Simulation summary

## cubic MoV2 [#227], in the TaV2 lattice
DFT (r2SCAN) results
density of states within about 0.2 eV of the Fermi level: 0.576 states/eV per atom

## rhombohedral Y3SeI2 [#166]
r²SCAN+rVV10 results
volume: 27.4 Å³/atom

## rhombohedral Li8SnSi [#166]
derived from the RPA on formation and cohesion (on PBEsol's orbitals) results
formation energy per Li atom by the RPA: -0.37 eV

## monoclinic CrSiP [#12]
DFT (r2SCAN) results
volume: 13.0 Å³/atom

## tetragonal SrPtAl2As [#107]
DFT (r2SCAN) results
net magnetic moment: 0.00 μB/atom

## RbCd2SbBr2 [P-4m2]
DFT (r2SCAN) results
electronic permittivity by r2SCAN: 5.16

## HfRuPtSi2 [I-4m2]
PET-OMAD-S (machine-learned potential) results
volume: 15.2 Å³/atom

## trigonal Pb2CdTe3 [#164]
PET-OMAD-S (machine-learned potential) results
elastic constant C44: 24.33 GPa
Poisson's ratio (Hill average): 0.327
longitudinal speed of sound in a polycrystal: 2.854 km/s
transverse speed of sound in a polycrystal: 1.449 km/s
elastic Debye temperature: 153.7 K

## SiGe [P-3m1], +2.4% uniaxial strain along [0001]
Tersoff (force field) results
volume: 21.6 Å³/atom

## orthorhombic K3HfBeP3 [#31], (010) surface
r²SCAN+rVV10 results
surface energy: 0.21 J/m2

## orthorhombic Sc3In5Sn4 [#47]
DFT (r2SCAN) results
bulk modulus: 65 GPa

## tetragonal CuZnPS4 [#82], temperature: 300, doping: 19
r²SCAN's bands with HSE06's correction to the gap (without spin-orbit coupling) results
theoretical band gap of the bands used, negative for an overlap: 3.33 eV

## trigonal NiCuAl3 [#156]
DFT-PBEsol results
elastic constant C33: 294.2 GPa
elastic constant C44: 87.04 GPa
Drude plasma energy (mean over directions): 5.679 eV
Drude plasma energy (in the basal plane): 5.976 eV
Drude plasma energy (along c): 5.034 eV
resistivity times mean free path, ρλ (mean over directions): 14.32 10⁻¹⁶ Ω m²

## hexagonal RbCdSb [#194]
DFT (r2SCAN) results
density: 4.72 g/cm³
cohesive energy: 1.97 eV/atom

## trigonal Rh3BeZnSi [#156]
DFT (r2SCAN) results
resistivity at 300 K of a square wire 8 nm wide in r2SCAN: 18.5 μΩ cm

## PtS2 [P-3m1], +1.6% uniaxial strain along [1-100]
PET-MAD-S 1.6+D3(BJ) (machine-learned potential) results
remark: doubtful: it relaxed to a cell whose proportions differ from the given one's by over 8%
lowest optical phonon at the zone centre (negative if imaginary): 300.6 cm⁻¹